| crystal | space group | theory | result |
|---|---|---|---|
| MgZn$_{2}$(AsO$_{4}$)$_{2}$ | #14 | r2SCAN | volume of the conventional unit cell (26 atoms) 342.7 Å³ |
| Ba$_{5}$PbMo$_{4}$O$_{18}$ | #5 | HSE06 | conventional cell volume 845.0 Å³; number of atoms in the cell 56 |